First-principles data

Compound & Symmetry & System & Theory & Remark & Result \\
\hline
RuRh4Pt5 & P4/mmm & - & r²SCAN & - & shortest Ru–Pt bond length 2.71 angstrom; first-neighbor distance r(Pt–Pt) 2.73 angstrom; first-neighbor distance r(Rh–Rh) 2.73 angstrom \\
amorphous In2ZnO4 & - & - & r²SCAN+rVV10 & a learned potential made the glass & electronic dielectric constant 4.51; zero-frequency dielectric constant 14.6 \\
AlCuNiCo & F-43m & germanium-on-aluminum substitution, 1 out of 8 & GGA-PBEsol & - & DOS near E_F (about ±0.4 eV) 0.833 states/eV per atom \\
CoIr4Mo3 & Cmm2 & - & r²SCAN+rVV10 & - & DOS near E_F (about ±0.2 eV) 0.969 states/eV per atom \\
Cd/diamond(110) Schottky junction & - & - & r²SCAN & - & specific interface energy γ_i 4.66 J/m^2 \\
BaNiSi & P4/nmm & - & r²SCAN+rVV10 & - & imaginary dielectric function ε_2 (interband only) at 0.5 eV 28; imaginary dielectric function ε_2 (interband only) at 0.75 eV 28; imaginary dielectric function ε_2 (interband only) at 1 eV 20; imaginary dielectric function ε_2 (interband only) at 1.25 eV 16; imaginary dielectric function ε_2 (interband only) at 1.5 eV 11; imaginary dielectric function ε_2 (interband only) at 2 eV 8.3 \\
Hg3Sn2Se2Te3 & R3m & - & r²SCAN & - & heat of formation -0.18 eV/atom \\
Mg3HfTi2N6 & C2/m & - & HSE06 with spin–orbit coupling & - & Seebeck coefficient α (undoped, direction of maximum σ, T = 900 K) -127 μV/K; Seebeck coefficient α without doping (second most conductive axis, T = 900 K) -122 μV/K; Seebeck coefficient α without doping (third most conductive axis, T = 900 K) -453 μV/K \\
Pt2Ru4WTa & C2/m & - & PET-MAD-S 1.6 (machine-learned potential) & - & minimum optical phonon frequency ω_min at the Γ point (imaginary modes negative) 37.88 cm⁻¹ \\
Sn2ZnCuSb4 & I-4 & under 4.5 GPa pressure & PET-OMat-S (machine-learned potential) & - & minimum optical phonon frequency ω_min at the Γ point (imaginary modes negative) 23.82 cm⁻¹ \\
half-Heusler NiYSb & - & vacant yttrium site & r²SCAN with HSE06 band edges & - & number of unpaired electrons in the 0 charge state 3; number of unpaired electrons in the -1 charge state 2; number of unpaired electrons in the -2 charge state 1 \\
GaSr2GeN & P2_1/m & - & r²SCAN & - & m*_DOS (electrons) 1.5 m0; electron effective density of states (Nc) at 300 K 4.8e+19 cm⁻³; energy offset of the second conduction band from the first 0.00 eV; m_h 0.22 m0; density of states effective mass of holes 0.56 m0; effective density of states in the valence band at 300 K 1e+19 cm⁻³ \\
cadmium phosphite & R-3 & T = 300 K & r²SCAN & - & 50% thermal conductivity accumulation frequency 39 cm⁻¹; 90% thermal conductivity accumulation frequency 85 cm⁻¹ \\
Ti4SiN2 & Cmcm & - & phonons alone in r²SCAN, at 300 K & - & r2SCAN electron mean free path at 300 K, including any spin-orbit correction 3.8 nm; ρ_ph(300 K) from r2SCAN with any SOC correction 47.54 micro-ohm cm \\
Ga9W & Pbam & - & r²SCAN & - & mass density 7.49 g cm⁻³; decomposition energy (negative if stable) 45 meV atom⁻¹; cohesive energy of the solid 3.35 eV/atom; DOS at the Fermi level 0.20 per eV per atom \\
Cu3NiCo2As3 & P2_1/m & - & r²SCAN+rVV10 & the magnetic order is undecided & magnetization M 0.06 μB per atom \\